Hf3Mn2Ir intermetallic [P-3m1, #164] by r²SCAN -> maximum atomic magnetic moment μ_max 3.26 Bohr magnetons, μ_0M_s 0.57 T, spin polarization ratio at the Fermi energy (absolute value) 13 %, energy of the lowest non-ferromagnetic order relative to the ferromagnetic state 39 meV per magnetic atom
beryllium tungsten nitride BeWN2 [R3m, #160] by r²SCAN+rVV10 -> magnetization M 0.00 Bohr magnetons per atom
calcium indium phosphide CaIn4P4 [P-3m1, #164] by r²SCAN -> magnetization M 0.00 Bohr magnetons per atom
niobium tungsten silicide NbWSi [Pnma, #62] by GGA-PBE -> magnetization M 0.00 Bohr magnetons per atom
Hf2Ni2Bi3 intermetallic [R3m, #160] by LDA -> ΔE_f -0.27 eV/atom
tin(II) oxide (SnO) [Pmn21, #31], atomically thin sheet, layer count 2 by rev-vdW-DF2 -> cleaving energy 0.31 J/m²
Li6Ir2Sn intermetallic [P6/mmm, #191] by r²SCAN -> calculated density 7.00 g/cm^3, energy of cohesion 3.26 eV/atom, total density of states (TDOS) at E_F 0.29 per eV per atom
rubidium chromium fluoride Rb2CrF5 [P4/mmm, #123] by r²SCAN+U -> ΔE_f -3.12 eV/atom